{"formula": "tetragonal YbRuIrGe2", "sg": "I-4m2, No. 119", "xc": "r2SCAN", "mean Bader effective charge QB of Yb [e]": 1.54, "mean Bader effective charge QB of Ru [e]": -0.49, "mean Bader effective charge QB of Ir [e]": -1.05, "mean Bader effective charge QB of Ge [e]": 0.00}
{"formula": "monoclinic Cu3Au4Al2", "sg": "C2/m, No. 12", "xc": "r2SCAN", "mean Bader effective charge QB of Cu [e]": 0.11, "mean Bader effective charge QB of Au [e]": -1.04, "mean Bader effective charge QB of Al [e]": 1.91}